According to r²SCAN, FeCo2Ge3 [Cmmm] has a ρ of 7.67 g/cc, a decomposition energy ΔE$_{d}$ (compound minus competing phases) of 126 meV per atom, an E$_{coh}$ per atom of 4.30 eV/atom and a DOS at the Fermi level of 0.49 per eV per atom. According to HSE, the (010) surface of C12H8N2O6U [Cc] (ending in half a plane of O over H (out of C2OH), half a plane of C, H, C2O (out of C2OH), half a plane of O and C, from the bulk band edges) has a conduction band minimum below the vacuum level of 4.1 eV. According to r²SCAN, the (110) face of tetragonal Sc$_{3}$Zn$_{2}$Ga [P4/mmm, #123] (7.0 Å film) has a near-Fermi-level density of states (DOS, window half-width ≈ 0.2 eV) of 0.879 states/eV per atom. At the PET-OMAD-S (machine-learned potential) level, monoclinic GeHf$_{3}$O$_{8}$ [P2/m, #10] shows a volume per atom of 12 Å³/atom. According to GGA-PBEsol, monoclinic CoGe$_{2}$ [C2/m, #12] has a ΔE$_{f}$ of -0.2 eV/atom. According to r²SCAN, orthorhombic ordered Cd$_{0.5}$Zn$_{0.5}$S [Pmc2$_{1}$, #26] has a spontaneous polarization P$_{s}$ of 58.2 μC/cm², a ferroelectric switching barrier (upper bound) of 146 meV per atom, a potential-well depth of the polar phase (upper limit) of 146 meV per atom, an upper bound on the theoretical polarization switching field of 30.9 MV/cm and an excess energy of the non-polar reference phase over the polar crystal of 146 meV per atom. According to GGA-PBEsol, tetragonal KInTe$_{2}$ [I$\bar{4}$m2, #119] has a ΔE$_{f}$ of -0.6 eV/atom. At the r²SCAN level, hexagonal Gd$_{2}$TaSnC$_{2}$ [P6$_{3}$/mmc, #194] shows a largest local moment of 6.97 μ_B, a saturation magnetic polarisation J$_{s}$ of 0.00 T, a magnitude of the spin polarization at the Fermi level of 0.00 % and a ferromagnetic stabilization energy relative to the lowest competing magnetic order of -23 meV per magnetic atom.